First-principles data

According to r2SCAN meta-GGA, LuZr2As3 (R-3m) has a magnetic moment per atom of 0.0 μB/atom.
According to r²SCAN+rVV10, LiMnO4 (P21/c) has a magnetic moment per atom of 0.0 μB/atom.
At the r2SCAN meta-GGA level, Li2LaGdF8 (I-4) shows a magnetic moment per atom of 0.6 μB/atom.
According to r²SCAN+rVV10, Ag2HfTiO2(AsO4)2 (Pna21) has a magnetic moment per atom of 0.0 μB/atom.